formula & space group & system & functional & mean relative phonon linewidth at 300 K (BTE, r2SCAN, one element's mass changed) [%] & coherence fraction κC/(κP + κC) at 300 K from r2SCAN BTE calculations with one element's mass modified [%] & four-phonon scattering fraction for heat-carrying modes at 300 K from the Boltzmann transport equation with r2SCAN and an altered atomic mass for one element [%] & κ-weighted median phonon MFP at 300 K with mass substitution on one element (Boltzmann transport, r2SCAN meta-GGA) [nm] \\
\hline
Ca4RuO6 & R-3c, rhombohedral & temperature: 300, mass of: Ca, mass: 137.3 & Boltzmann equation in r²SCAN, with Ca's mass set to 137.3 & 2.60 & 10.00 & 5.0 & 30.1 \\